First-principles data

## ZnMoN2 (P63mc)
r2SCANh results
electronic permittivity: 12.18
lowest optical vibration at Γ: 55 cm⁻¹
highest vibration at Γ, with the longitudinal shift: 894 cm⁻¹

## Ti5Al2C3 (R-3m), (0001) surface
PBEsol results
surface energy: 2.06 J/m²

## Cu3Zn2Al8 (Cmmm)
r²SCAN results
reflectance (450 nm): 70 %
reflectance (550 nm): 70 %
reflectance (633 nm): 63 %
reflectance (650 nm): 62 %

## Be3P2 (P42/nmc, #137)
r2SCAN shifted to the HSE06 gap results
theoretical onset above band gap: 1.16 eV
onset of direct absorption at 10 per μm: 3.05 eV
direct absorption at 589 nm: 0.13 per μm
efficiency of an ideal solar cell 0.5 μm thick by direct absorption: 7.2 %

## Rb3YU2Se6 (C2/m)
r2SCAN+rVV10 shifted to the HSE06 gap results
refractive index at long wavelengths: 2.48
electronic permittivity: 6.17
refractive index at 589 nm: 2.17
birefringence at long wavelengths: 0.464
birefringence at 589 nm: 0.170
onset of direct absorption at 1 per μm: 1.27 eV

## RbIF6 (R-3, #148)
r²SCAN results
hole mass (in the ab plane): 16 m_e
hole mass (along c): 7.3 m_e

## BaCaTe4 (P4/nbm, #125)
HSE06 results
net moment: 0.00 μB per atom

## Mg3ZnCd (Cm, #8)
HSEsol results
theoretical band gap: 0.00 eV

## C14H14O3S (P-1, #2)
r2SCAN+rVV10 results
energy of formation: -0.19 eV per atom

## Na2Sn2S3 (I213, #199)
r2SCAN+rVV10 results
bulk modulus: 22 GPa

## V2Pt3Zn (P4/mmm, #123), uniaxial strain ε = -0.75% along [001]
PBEsol results
lowest optical phonon at the zone centre (negative if imaginary): 68.50 cm⁻¹

## Ba2YNbO6 (I4/m, #87), conduction electrons
r2SCAN + SOC results
Seebeck coefficient at 300 K (doping 1e+18 per cm³): -665 μV/K
Seebeck coefficient at 300 K (doping 1e+19 per cm³): -467 μV/K
Seebeck coefficient at 300 K (doping 1e+20 per cm³): -271 μV/K
Seebeck coefficient at 300 K (doping 1e+21 per cm³): -94 μV/K

## Hf2Ni3Si5 (Ibam, #72)
r²SCAN results
shear modulus: 70 GPa
Young's modulus: 187 GPa

## SrMgPd5P2 (P4/mmm, #123)
r²SCAN results
quadrupole coupling size (Mg): 0.666 MHz
highest NQR line (Mg): 0.200 MHz
field gradient Vzz (P): 6.88 ×10²¹ V/m²
field gradient's asymmetry (P): 0.00

## PuPoO4 (I41/amd, #141)
r2SCAN+U results
energy above hull: 39 meV/atom
density: 10.74 g/cm³

## Bi2Cu2O2TeS (P4mm, #99)
HSE06 + SOC results
undoped conductivity over relaxation time (a, 300 K): 0.026 ×10¹⁸ per Ω m s
undoped conductivity over relaxation time (a, 600 K): 0.97 ×10¹⁸ per Ω m s
undoped conductivity over relaxation time (a, 900 K): 3.9 ×10¹⁸ per Ω m s
undoped conductivity over relaxation time (c, 300 K): 0.0022 ×10¹⁸ per Ω m s
undoped conductivity over relaxation time (c, 600 K): 0.056 ×10¹⁸ per Ω m s
undoped conductivity over relaxation time (c, 900 K): 0.22 ×10¹⁸ per Ω m s

## Pd8Se (I4/mmm, #139), (310) facet
r²SCAN results
work function: 4.93 eV

## Chevrel-phase TbMo6S8
r²SCAN results
remark: metallic, and in good metals electrons carry most of the heat
bulk over shear modulus: 2.00
longitudinal sound speed: 5.16 km/s
transverse sound speed: 2.82 km/s
mean sound speed: 3.15 km/s
Debye temperature: 356 K
minimum lattice thermal conductivity: 0.87 W/(m K)

## Zr3GaN (Cmcm, #63)
r²SCAN results
net moment: 0.00 μB per atom

## RbTlMgCl6 (P312)
r2SCAN+rVV10 results
energy above hull: 16 meV/atom
cohesive energy: 3.12 eV/atom
density: 3.23 g/cm³
formation energy with spin-orbit coupling: -1.681 eV/atom

## V2MoO8 (Cmm2, #35), +2% biaxial strain in (001), no Poisson relaxation
r²SCAN results
remark: doubtful: two programs disagree under PBEsol
shortest distance from V to its first shell of neighbours: 1.580 Å

## Al7P2As2Sb3 (R3m, #160)
TASK results
theoretical smallest direct gap: 1.673 eV

## delta-AlO(OH) (Pmn21, #31)
r²SCAN results
net moment: 0.00 μB per atom

## PdCdAs (F-43m, #216), (311) facet
r²SCAN results
surface energy: 0.64 J/m²

## Ga4NP2As (Pmm2, #25), at the lattice parameters of Al4NP2As
HSE06 results
theoretical smallest direct gap: 1.081 eV

## C6H7NO6S2 (P-1, #2)
r2SCAN+rVV10 results
electrons per atom (filled shells, C 2p): 2.9
band centre from the valence band top (filled shells, C 2p): -4.09 eV
electrons per atom (filled shells, H 1s): 0.5
band centre from the valence band top (filled shells, H 1s): -5.50 eV
electrons per atom (filled shells, O 2p): 4.8
band centre from the valence band top (filled shells, O 2p): -3.32 eV

## CdHgAsBr (Pmma, #51), 2D slab, 2-layer
rVV10 results
cleavage energy: 0.44 J/m²

## CoO (R-3m, #166)
r2SCAN+U and HSE06 results
static permittivity: 13.7
experiment: CoO (rock salt, Fm-3m): static permittivity = 13 (298 K, independent of frequency)

## MnBiO4 (I41/amd, #141), (110) facet, 7.7 Å thick film
HSE06 results
largest spin moment on one atom: 2.618 μB

## Ag4SF2 (I4/mmm)
r2SCAN+D3(BJ) results
volume: 18.7 Å³ per atom

## Y6Pt2S (P21/c)
r²SCAN results
resistivity times mean free path along worst axis: 39.3 ×10⁻¹⁶ Ω m²
spin polarisation of current: -14 %

## tetragonal CuRh2O4
r²SCAN results
bulk modulus: 176 GPa